Fm-3m MgS(100) on F-43m NbRuSb(110); r2SCAN+rVV10 with HSE06 band edges; valence offset (film less substrate): -2.07 eV; conduction offset (film less substrate): 0.769 eV
cubic BaF₂(111)/hexagonal MgTe(101̄0) stack; r2SCAN+rVV10 with HSE06 band edges; valence offset (film less substrate): -3.91 eV; conduction offset (film less substrate): 1.82 eV
tetragonal Cu₂ZnGeTe₄(100)/cubic VFeSb(110) stack; r2SCAN+rVV10 with HSE06 band edges; valence offset (film less substrate): 0.62 eV; conduction offset (film less substrate): -0.43 eV
tetragonal ZnGeP₂(110)/cubic GaP(110) stack; r2SCAN+rVV10 with dielectric-dependent hybrid r2SCAN band edges (remark: not checked against measurements); valence offset (film less substrate): 0.16 eV; conduction offset (film less substrate): -0.27 eV
monoclinic HfSe₃(001)/orthorhombic Rb₂S₃(100) stack; r2SCAN+rVV10 with HSE06 band edges; valence offset (film less substrate): -0.491 eV; conduction offset (film less substrate): -2.06 eV
cubic Si(110)/cubic BeTe(110) stack; r2SCAN+rVV10 with dielectric-dependent hybrid r2SCAN band edges; valence offset (film less substrate): 0.42 eV
trigonal Ge₂As₂Te₅(0001)/trigonal La₂O₃(0001) stack; r2SCAN+rVV10 with HSE06 band edges; valence offset (film less substrate): 1.92 eV; conduction offset (film less substrate): -2.90 eV
cubic ThNiSn(110)/TiO₂(110) [P4₂/mnm] stack; r2SCAN+rVV10 with HSE06 band edges; valence offset (film less substrate): 2.92 eV; conduction offset (film less substrate): -0.219 eV
rhombohedral Al₂O₃(011̄2)/tetragonal SrMoO₄(101) stack; r2SCAN+rVV10 with HSE06 band edges; valence offset (film less substrate): 0.903 eV; conduction offset (film less substrate): 3.92 eV
orthorhombic Na₃AgO₂(001)/cubic Si(100) stack; r2SCAN+rVV10 with HSE06 band edges; valence offset (film less substrate): -0.731 eV; conduction offset (film less substrate): 0.448 eV
monoclinic Cu₂SiS₃(010)/cubic BaZrO₃(110) stack; r2SCAN+rVV10 with HSE06 band edges; valence offset (film less substrate): 2.90 eV; conduction offset (film less substrate): 0.72 eV
cubic MgS(100)/hexagonal BN(0001) stack, coincidence cell 2; r2SCAN+rVV10 with HSE06 band edges; valence offset (film less substrate): 0.881 eV; conduction offset (film less substrate): -0.801 eV
monoclinic LuNbO₄(110)/orthorhombic MgTe₂O₅(010) stack; r2SCAN+rVV10 with HSE06 band edges; valence offset (film less substrate): -1.06 eV; conduction offset (film less substrate): 0.870 eV
tetragonal AgInS₂(110)/tetragonal AlInAs₂(112) [zincblende (110)] stack, coincidence cell 2; r2SCAN+rVV10 (remark: not checked against measurements); valence offset (film less substrate): -0.55 eV; conduction offset (film less substrate): -0.89 eV
cubic InP(111)B/trigonal Se(101̄0) stack; r2SCAN+rVV10 with HSE06 band edges; valence offset (film less substrate): -0.906 eV; conduction offset (film less substrate): -1.10 eV
orthorhombic P₂O₅(100)/tetragonal Ca₄Sb₂O(001) stack; r2SCAN+rVV10 with HSE06 band edges; valence offset (film less substrate): -7.16 eV; conduction offset (film less substrate): -0.91 eV
cubic BP(110)/orthorhombic BaSiN₂(010) stack; r2SCAN+rVV10 with HSE06 band edges; valence offset (film less substrate): -0.66 eV; conduction offset (film less substrate): -2.85 eV
cubic ZrO₂(110)/cubic BeTe(110) stack; r2SCAN+rVV10 with HSE06 band edges; valence offset (film less substrate): -2.82 eV; conduction offset (film less substrate): -0.21 eV
cubic CdS(100)/tetragonal InGaP₂(001) [zincblende (100)] stack, coincidence cell 4; r2SCAN+rVV10 with dielectric-dependent hybrid r2SCAN band edges (remark: not checked against measurements); valence offset (film less substrate): -1.02 eV; conduction offset (film less substrate): -0.31 eV
P4/nmm LaCuOS(001) on Cmc21 SrBi2Ta2O9(100); r2SCAN+rVV10 with HSE06 band edges; valence offset (film less substrate): 2.53 eV; conduction offset (film less substrate): 1.65 eV
tetragonal CuInSe₂(110)/tetragonal AlGaAs₂(100) [zincblende (110)] stack; r2SCAN+rVV10 with dielectric-dependent hybrid r2SCAN band edges (remark: not checked against measurements); valence offset (film less substrate): -0.02 eV; conduction offset (film less substrate): -1.10 eV
F-43m ZnTe(110) on P4/nmm BaZrN2(001); r2SCAN+rVV10 with HSE06 band edges; valence offset (film less substrate): -1.82 eV; conduction offset (film less substrate): -1.77 eV
trigonal SnS₂(0001)/rhombohedral RbDyS₂(101̄4) stack; r2SCAN+rVV10 with HSE06 band edges (remark: 4f levels left out); valence offset (film less substrate): -1.62 eV; conduction offset (film less substrate): -2.48 eV
cubic ScF₃(110)/orthorhombic LaInO₃(100) stack; r2SCAN+rVV10 with HSE06 band edges; valence offset (film less substrate): -3.35 eV; conduction offset (film less substrate): 1.10 eV
cubic MgO(100)/cubic AlAs(110) stack; r2SCAN+rVV10 with HSE06 band edges; valence offset (film less substrate): -2.74 eV; conduction offset (film less substrate): 1.97 eV
R-3 SbI3(01-12) on P4mm PbTiO3(100); r2SCAN+rVV10 with HSE06 band edges; valence offset (film less substrate): -0.13 eV; conduction offset (film less substrate): -0.80 eV
tetragonal NdOCl(001)/tetragonal Cu₂CdGeSe₄(001) stack; r2SCAN+rVV10 with HSE06 band edges (remark: 4f levels left out); valence offset (film less substrate): -2.53 eV; conduction offset (film less substrate): 2.58 eV
rhombohedral AlF₃(112̄0)/orthorhombic SrGd₂O₄(001) stack; r2SCAN+rVV10 with HSE06 band edges (remark: 4f levels left out); valence offset (film less substrate): -4.70 eV; conduction offset (film less substrate): 0.96 eV
orthorhombic Pb₃O₄(110)/cubic HfO₂(111) stack; r2SCAN+rVV10 with HSE06 band edges; valence offset (film less substrate): 1.20 eV; conduction offset (film less substrate): -2.49 eV
F-43m InAs(111)A on F-43m AlSb(111)B, fit 3; r2SCAN+rVV10 with dielectric-dependent hybrid r2SCAN band edges (remark: not checked against measurements); valence offset (film less substrate): -0.10 eV; conduction offset (film less substrate): -1.49 eV; vs observed: the interface of AlSb with InAs: conduction band offset 1.35 eV (AlSb's edge is the higher, InAs Gamma minimum to AlSb X minima); the interface of InAs with AlSb: valence band offset 0.11 eV (AlSb's edge is the higher, 300 K)
cubic Cs₂ZrCl₆(110)/monoclinic HfSe₃(001) stack; r2SCAN+rVV10 with HSE06 band edges; valence offset (film less substrate): -2.45 eV; conduction offset (film less substrate): 1.65 eV
tetragonal PrOCl(001)/tetragonal Ca₂ZnN₂(001) stack; r2SCAN+rVV10 with HSE06 band edges (remark: 4f levels left out); valence offset (film less substrate): -5.06 eV; conduction offset (film less substrate): -0.77 eV